## Hf2Sn (space group P63/mmc)
PBEsol results
volume of the unit cell: 125.0 Å³
number of formula units Z: 2

## orthorhombic BeZnTe2 (space group Pna21)
r2SCAN results
volume of the unit cell: 406.9 Å³
number of atoms in the cell: 16

## hexagonal BeSc2P2Se (space group P-6m2)
PET-OMat-S (machine-learned potential) results
volume of the unit cell (Z = 1): 134.6 Å³

## RbLiZnTe2 (space group P3m1)
SevenNet-l3i5 (machine-learned potential) results
volume of the unit cell: 159.4 Å³
number of formula units Z: 1

## monoclinic Cd3UO6 (space group P21/c)
r2SCAN results
volume of the unit cell (Z = 2): 271.4 Å³

## KB2F7 (space group C2)
r²SCAN+rVV10 results
volume of the unit cell: 316.2 Å³
number of formula units Z: 2

## triclinic C6H8I4Hg2N2 (space group P-1)
PET-OMat-S+D3(BJ) (machine-learned potential) results
volume of the unit cell (Z = 1): 384.1 Å³

## cubic Ti6AlGaC (space group F-43m)
PBEsol results
volume of the unit cell (36 atoms): 537.6 Å³

## hexagonal zirconium digermanide (ZrGe2) (space group P6222)
PBEsol results
volume of the unit cell: 159.0 Å³
number of atoms in the cell: 9

## orthorhombic HfTiC2 (space group Pmmn)
rev-vdW-DF2 results
volume of the unit cell: 89.65 Å³
number of formula units Z: 2
volume per atom: 11.21 Å³

## orthorhombic Pd5Hg (space group Cmmm)
LDA results
volume of the unit cell: 179.5 Å³
number of formula units Z: 2

## monoclinic Pb2Zn3CdO6 (space group C2)
HISS+SOC results
volume of the unit cell: 315.3 Å³
number of formula units Z: 2

## Zr6RhSb2 (space group P-62m)
r2SCAN results
volume of the unit cell (9 atoms): 195.9 Å³
volume per atom: 21.77 Å³

## cubic HfGe (space group Fm-3m)
r²SCAN+SOC results
volume of the unit cell (8 atoms): 158.5 Å³

## orthorhombic LaLuSe3 (space group Pnma)
PBEsol results
volume of the unit cell (20 atoms): 527.6 Å³

## orthorhombic Sc2GeSb (space group Cmcm)
r2SCAN results
volume of the unit cell (16 atoms): 356.0 Å³

## orthorhombic Bi3AlTe6 (space group Cmc21)
r²SCAN+rVV10 results
volume of the unit cell (Z = 4): 1370 Å³
volume per atom: 34.25 Å³

## tetragonal AgIn (space group P4/mmm)
PW91 results
volume of the unit cell (Z = 1): 42.80 Å³

## Cu2SiSe3 (space group Imm2)
mBEEF results
volume of the unit cell: 249.6 Å³
number of formula units Z: 2

## rhombohedral CsLi2SbBr6 (space group R-3)
optB88-vdW results
volume of the unit cell (hexagonal axes, Z = 3): 1035 Å³
volume per atom: 34.50 Å³

## NbSiC2 (space group P3m1)
CHGNet 0.3.0 (machine-learned potential) results
volume of the unit cell (Z = 3): 147.3 Å³

## orthorhombic AgFeSiO4 (space group Pnma)
PBE+U results
volume of the unit cell: 332.4 Å³
number of formula units Z: 4

## α-PbO2-type titania
GFN1-xTB (tight binding) results
volume of the unit cell: 109.9 Å³
number of formula units Z: 4

## Ge3C (space group P-4m2)
r2SCAN results
volume of the unit cell (Z = 1): 67.80 Å³

## orthorhombic SrAg10Al2 (space group Fmmm)
r2SCAN results
volume of the unit cell: 977.6 Å³
number of formula units Z: 4
volume per atom: 18.80 Å³

## rhombohedral Zr2GeC (space group R-3m)
PBEsol results
volume of the unit cell (hexagonal axes): 193.6 Å³
number of formula units Z: 3

## tetragonal Sr2CdSi2O7 (space group P-421m)
SevenNet-l3i5 (machine-learned potential) results
volume of the unit cell: 368.8 Å³
number of atoms in the cell: 24
volume per atom: 15.37 Å³

## monoclinic NiAg2CuSn4 (space group C2/m)
r2SCAN results
volume of the unit cell (16 atoms): 324.8 Å³

## rhombohedral K3MgIn3Cl8 (space group R-3m)
r²SCAN+rVV10 results
volume of the unit cell (hexagonal axes, Z = 3): 1427 Å³

## BaPd2In2 (space group P4/nmm)
r²SCAN+rVV10 results
volume of the unit cell: 243.6 Å³
number of atoms in the cell: 10

## monoclinic Ag2V2TiS6 (space group C2/m)
r2SCAN results
volume of the unit cell: 430.8 Å³
number of formula units Z: 2

## TlNb8P4Se8 (space group P-6m2)
r²SCAN+rVV10 results
volume of the unit cell: 468.9 Å³
number of atoms in the cell: 21